DFT results

We ran SevenNet-0 (machine-learned potential) on the zinc copper aluminum oxide ZnCuAl<sub>4</sub>O<sub>8</sub> (F-43m) (pressurized to 8 GPa) and found that its volume per atom is 9.4 Å3/atom.
We ran DFT (r2SCAN) on Ba3Mo2As4 (Cmmm) and found that its net magnetic moment μ is 0.00 μB/atom.
We ran Eliashberg theory (on r2SCAN's linear response, with PBEsol's spin-orbit correction) on the tantalum vanadium carbide TaV<sub>2</sub>C (I4/mmm) (spin-orbit: if heavy) and found that its superconducting T<sub>c</sub> within the isotropic approximation to Eliashberg theory is 0.2 K, its anisotropic Migdal–Eliashberg critical temperature T<sub>c</sub> (r²SCAN, SOC-corrected where applicable) is 0.3 K, its electron-phonon coupling constant λ is 0.36, its α²F-weighted log-average phonon energy from r2SCAN, including any correction for SOC is 25.7 meV, its linear specific heat coefficient γ<sub>el</sub> (r2SCAN, incl. any SOC correction) is 7.66 mJ/(mol K²) and its clean-limit λ<sub>L</sub> (r2SCAN, SOC-corrected where applicable) is 54 nm.
When the yttrium molybdenum oxide Y<sub>2</sub>MoO<sub>5</sub> (Pnma) (300 K) is calculated with r2SCAN+U, the κ<sub>L</sub>,a is 7.2 W/mK, the lattice thermal conductivity κ<sub>l</sub> in the b direction is 10 W/mK and the lattice part of the thermal conductivity along c is 7.5 W/mK.
We ran r2SCAN with HSE06 band edges on a C<sub>O</sub> center in delafossite CuScO<sub>2</sub> (R-3m) and found that its no. of unpaired electrons for defect charge +1 is 1, its no. of unpaired electrons for defect charge 0 is 2, its no. of unpaired electrons for defect charge -1 is 1 and its no. of unpaired electrons for defect charge -2 is 0.00.
When the lanthanum cobalt selenide La<sub>2</sub>CoSe (Cmcm) is calculated with r2SCAN+rVV10, the N(E<sub>F</sub>) is 0.38 per eV per atom.
We ran r2SCAN+U on the rubidium zinc plutonium fluoride RbZnPuF<sub>6</sub> (Imma) and found that its volume per atom is 16.3 Å3/atom.
When intermetallic Sc<sub>3</sub>Ni<sub>6</sub>ZnIn<sub>2</sub> (Immm) is calculated with HISS, the calculated band gap is 0.00 eV.
When the lanthanum bismuth antimonide LaBiSb<sub>2</sub> (P4/mmm) is calculated with r2SCAN+rVV10, the L* value is 84, the CIELAB a* is 0.00, the yellowness (b*) is 1 and the chroma C* is 1.
We ran r2SCAN+rVV10 on Sc<sub>2</sub>TeSe<sub>2</sub> (Immm) and found that its volume per atom is 26.6 Å3/atom.
When Al<sub>2</sub>SeSBrCl (Pm) ((2+2) SL) is calculated with mTASK (remark: doubtful), the m<sub>e</sub>* is 0.47 m₀.
We ran DFT (r2SCAN) on the lanthanum lutetium oxide LaLuO<sub>3</sub> (R-3) and found that its vibrational contribution to the free energy at 50 K is 51 meV per atom, its vibrational contribution to the free energy at 100 K is 48 meV per atom, its vibrational contribution to the free energy at 200 K is 35 meV per atom, its vibrational contribution to the free energy at 298 K is 13 meV per atom, its vibrational contribution to the free energy at 600 K is -92 meV per atom and its vibrational contribution to the free energy at 1000 K is -290 meV per atom.
When intermetallic Y<sub>3</sub>PtAl<sub>5</sub> (P-62m) is calculated with DFT (r2SCAN), the number of electrons in occupied 4d states per Y atom is 2.1, the yttrium 4d band centre (filled states only, Fermi level at zero) is -2.12 eV, the number of electrons in occupied 5d states per Pt atom is 8.9, the platinum 5d band centre (filled states only, Fermi level at zero) is -3.94 eV, the number of electrons in occupied 3p states per Al atom is 2.3 and the aluminum 3p band centre (filled states only, Fermi level at zero) is -2.70 eV.
We ran DFT (r2SCAN) on Na<sub>2</sub>Sc<sub>2</sub>TeS<sub>6</sub> (C2/m) and found that its electron effective mass along b is 1.6 m₀, its electron effective mass along a direction 4° from [101] is 2.0 m₀ and its electron effective mass along [10−1] is 6.4 m₀.
When amorphous In<sub>13.9</sub>Sn<sub>12</sub>Ga<sub>11.7</sub>O<sub>62.4</sub> is calculated with DFT (r2SCAN) (remark: a learned potential made the glass), the dielectric constant κ (static) is 15.488.
We ran r2SCAN+rVV10 on the barium strontium telluride Ba<sub>3</sub>SrTe<sub>4</sub> (Cmmm) and found that its modulus of rigidity (G) is 19.5 GPa, its E-modulus is 49.0 GPa, its Poisson's ratio σ is 0.26, its ρ is 5.03 g/cc, its B is 33.4 GPa and its universal anisotropy is 1.4.